At the r2SCAN+U level, double perovskite Ca₂CoTeO₆ shows a magnetization M of 0.0 μB/atom.
At the r2SCAN level, rhombohedral ordered Zr₀.₇₅Ti₀.₂₅N (R3̄m, no. 166) shows a magnetization M of 0.0 μB/atom.
At the r2SCAN level, monoclinic ZrCo₃P₂ (C2/m, no. 12) shows a magnetization M of 0.1 μB/atom.
At the r2SCAN level, LaCo2Si (Cmcm) shows a magnetization M of 0.1 μB/atom.